Computed values

Task: estimate the GGA-PBEsol result for Ni2CuAl3 intermetallic in P3m1.
Answer: volume of the conventional unit cell (Z = 1) 76.55 Å³ and volume per atom 12.76 Å³

Q: What does HSE give for Pd2Co8Ni intermetallic in C2/m (remark: doubtful: the cell isn't fully relaxed)?
A: The unit-cell volume (22 atoms) is 280.3 Å³.

Task: estimate the HSE result for Ca2La4Mn2ON in I4/mmm.
Answer: volume of the conventional unit cell 521.6 Å³ and number of formula units Z 2

Q: What does GGA-PBEsol give for the strontium ruthenium lead oxide SrRuPb2O6 in P2_1/c?
A: The volume of the unit cell (20 atoms) is 287.9 Å³.

Task: estimate the GGA-PBEsol result for the molybdenum antimonide Mo3Sb in Pm-3n.
Answer: unit-cell volume 129.4 Å³ and number of atoms in the cell 8

Q: What does r²SCAN give for the cesium sodium cerium oxide CsNaCeO3 in P2_1/m?
A: The volume of the unit cell is 244.2 Å³, the number of atoms in the cell is 12 and the volume per atom is 20.35 Å³.

Q: What does HSE give for ScPtCuTl in F-43m?
A: The conventional cell volume is 280.2 Å³ and the number of formula units Z is 4.

Q: What does TM give for Sr4Sb2O in I4mm (remark: doubtful)?
A: The conventional cell volume is 423.4 Å³ and the number of atoms in the cell is 14.

Task: estimate the GGA-PBE result for Zr9Ni11 intermetallic in I4/m.
Answer: unit cell volume (Z = 2) 646.0 Å³

Q: What does vdW-DF2 give for Nb8Ag intermetallic in I4/mmm?
A: The unit-cell volume (18 atoms) is 347.3 Å³.

Task: estimate the optB88-vdW result for NbCu3 intermetallic in Pm-3m.
Answer: unit cell volume 55.06 Å³ and number of formula units Z 1

Q: What does GGA-PBEsol give for zincblende chromium monoselenide?
A: The unit cell volume (Z = 4) is 187.0 Å³ and the volume per atom is 23.38 Å³.

Q: What does PET-OMat-S (machine-learned potential) give for MnCoPtNi in P4/mmm?
A: The cell volume (Z = 2) is 100.4 Å³.

Q: What does PET-MAD-S 1.6 (machine-learned potential) give for Cu2HgGeSe2Te2 in P1?
A: The unit cell volume is 415.2 Å³ and the number of atoms in the cell is 16.

Q: What does GGA-PBEsol give for Ba2AlO3Br in P4/nmm?
A: The unit cell volume (Z = 2) is 251.3 Å³.

Task: estimate the r²SCAN result for Fe14CoAl intermetallic in Cmmm.
Answer: conventional cell volume 376.6 Å³, number of formula units Z 2 and volume per atom 11.77 Å³

Q: What does r²SCAN give for alpha-ThSi2-type lanthanum disilicide?
A: The unit-cell volume is 262.1 Å³ and the number of atoms in the cell is 12.

Task: estimate the GGA-PBEsol result for the copper chromium fluoride CuCrF4 in Cmmm.
Answer: conventional cell volume 142.7 Å³ and number of atoms in the cell 12

Q: What does HSE give for BeGeP2 in I-42d?
A: The unit-cell volume (Z = 4) is 278.1 Å³.

Q: What does r2SCAN+rVV10 give for LiInO2 in Pnma?
A: The volume of the conventional unit cell is 174.7 Å³, the number of formula units Z is 4 and the volume per atom is 10.92 Å³.

Task: estimate the PET-OMAD-S (machine-learned potential) result for CdSnBi2 intermetallic in I-42d.
Answer: cell volume V (Z = 4) 598.4 Å³

Task: estimate the r2SCAN+D3(BJ) result for SnGe7As8Se8 in P2.
Answer: unit cell volume 628.0 Å³ and number of formula units Z 1

Task: estimate the AM05 result for TaMn2Ga intermetallic in Fm-3m.
Answer: cell volume V 206.0 Å³ and number of formula units Z 4

Task: estimate the HSE06+D3(BJ) result for CuC2N2S2 in P-1 (remark: not the ground state).
Answer: unit cell volume (Z = 1) 116.5 Å³